{"compound": "(100)-oriented Sr₂ZnHfS₅ surface", "space_group": "No. 36", "system": "terminated by half a plane of Sr₂ZnHfS₅ over Sr₂ZnHfS₅", "method": "r2SCAN", "filled surface states above valence top [eV]": 0.27, "tensile surface stress averaged over directions [N/m]": 0.1}
{"compound": "potassium hydride (KH)", "space_group": "No. 225", "system": "(210)-oriented surface, terminated by half a plane of KH over KH", "method": "r2SCAN", "filled surface states above valence top [eV]": 0.33, "tensile surface stress averaged over directions [N/m]": 0.2}
{"compound": "(102)-oriented Gd₃BiO₇ surface", "space_group": "No. 2", "system": "terminated by 3 O over 3 O and O", "method": "r2SCAN", "filled surface states above valence top [eV]": 0.40, "empty surface states below conduction bottom [eV]": 0.13, "tensile surface stress averaged over directions [N/m]": 2.1}
{"compound": "(110)-oriented Na₂CuCrF₇ surface", "space_group": "No. 62", "system": "terminated by half a plane of F over F, F, 2 F, 2 F, Na₄Cu₂Cr₂, 2 F, 2 F, F, F and 2 F", "method": "r2SCAN+U", "filled surface states above valence top [eV]": 0.42, "tensile surface stress averaged over directions [N/m]": 0.9}
{"compound": "gadolinium pyrosilicate (Gd₂Si₂O₇)", "space_group": "No. 14", "system": "(001)-oriented surface, terminated by O over O and GdO₂", "method": "r2SCAN", "filled surface states above valence top [eV]": 0.26, "empty surface states below conduction bottom [eV]": 0.21, "tensile surface stress averaged over directions [N/m]": 0.5}
{"compound": "(100)-oriented γ-lithium phosphate surface", "system": "terminated by Li₂O₂ over PO", "method": "r2SCAN", "filled surface states above valence top [eV]": 0.29, "tensile surface stress averaged over directions [N/m]": -0.1}
{"compound": "aluminum titanate (Al₂TiO₅)", "space_group": "No. 36", "system": "(100)-oriented surface, terminated by Al₂TiO₅ over Al₂TiO₅", "method": "r2SCAN", "filled surface states above valence top [eV]": 0.42, "tensile surface stress averaged over directions [N/m]": 2.7}
{"compound": "(110)-oriented MgSc₂O₄ surface", "space_group": "No. 227", "system": "terminated by half a plane of O over half a plane of Sc, half a plane of O and MgScO₂", "method": "r2SCAN", "filled surface states above valence top [eV]": 0.90, "tensile surface stress averaged over directions [N/m]": -1.0}
{"compound": "(110)-oriented Al₂Si₂O₇ surface", "space_group": "No. 15", "system": "terminated by O (out of SiO) over Si (out of SiO) and O", "method": "r2SCAN", "filled surface states above valence top [eV]": 1.14, "empty surface states below conduction bottom [eV]": 0.44, "tensile surface stress averaged over directions [N/m]": 0.8}
{"compound": "potassium tetrafluorocuprate(II) (K₂CuF₄)", "space_group": "No. 64", "system": "(100)-oriented surface, terminated by F over K", "method": "r2SCAN", "filled surface states above valence top [eV]": 0.10, "tensile surface stress averaged over directions [N/m]": 0.4}
{"compound": "(0001)-oriented Ba₂CaC₆O₆N₆ surface", "space_group": "No. 148", "system": "terminated by Ba over C₃O₃N₃", "method": "r2SCAN", "filled surface states above valence top [eV]": 0.22, "tensile surface stress averaged over directions [N/m]": -1.2}
{"compound": "(310)-oriented BaAl₂Se₄ surface", "space_group": "No. 125", "system": "terminated by 0.5 Se (out of 2 Se) over half a plane of Ba, 0.5 Se (out of 2 Se), half a plane of Al, 1.5 Se (out of 2 Se), half a plane of Ba, 1.5 Se (out of 2 Se) and 2 Al", "method": "r2SCAN+rVV10", "filled surface states above valence top [eV]": 0.32, "empty surface states below conduction bottom [eV]": 0.29, "tensile surface stress averaged over directions [N/m]": 0.3}
{"compound": "(101)-oriented ordered Cd₀.₅Zn₀.₅Se surface", "space_group": "No. 122", "system": "terminated by half a plane of Se over Zn", "method": "r2SCAN+rVV10", "filled surface states above valence top [eV]": 0.80, "tensile surface stress averaged over directions [N/m]": 0.2}
{"compound": "Ga4SnO8", "space_group": "C2/m", "system": "(71-1) surface, ending in Ga4SnO8 over Ga4SnO8", "method": "r2SCAN", "filled surface states above valence top [eV]": 0.98, "tensile surface stress averaged over directions [N/m]": -0.8}
{"compound": "Ba3Al10GeO20", "space_group": "C2/m", "system": "(100) surface, ending in 2 O over Ba", "method": "r2SCAN", "filled surface states above valence top [eV]": 0.37, "empty surface states below conduction bottom [eV]": 1.36, "tensile surface stress averaged over directions [N/m]": 3.4}
{"compound": "(112̄0)-oriented Gd₆IrO₁₂ surface", "space_group": "No. 148", "system": "terminated by Gd over O", "method": "r2SCAN", "filled surface states above valence top [eV]": 0.19, "tensile surface stress averaged over directions [N/m]": 1.1}